Calculated properties

DFT (r2SCAN) run on RhLa6Ge2 (space group P-62m) finished: electrons per atom (filled shells, Ge 4s) = 1.4, band centre from the Fermi level (filled shells, Ge 4s) = -8.03 eV, electrons per atom (filled shells, Ge 4p) = 2.9, band centre from the Fermi level (filled shells, Ge 4p) = -1.89 eV
r2SCAN+rVV10 run on cubic ScPt(110) deposited on trigonal La2O3(0001), lattice match 2 (remark: this method failed a lab check: work of separation) finished: work of separation = 1.75 J/m²
r2SCAN+rVV10 run on Ga11ZnCo4 (space group P2/m) finished: formation energy = -0.20 eV per atom
DFT (r2SCAN) run on osmium digermanide (OsGe2) (space group C2/m) finished: formation energy = -0.06 eV per atom
r2SCANh run on AlGa2N3 (space group Cmc2_1) finished: volume = 11.0 Å³ per atom
DFT (r2SCAN) run on Au5AgMg2 (space group I4/mmm) finished: colour CIELAB (L*) = 85, colour CIELAB (a*) = 6, colour CIELAB (b*) = 5, colour CIELAB (C*) = 7
DFT (r2SCAN) run on PbIrLiH6 (space group F-43m) finished: formation energy = -0.19 eV per atom
hybrid DFT (HSE06) run on Be2K4Cs2O5 (space group C2/m) finished: calculated band gap = 4.15 eV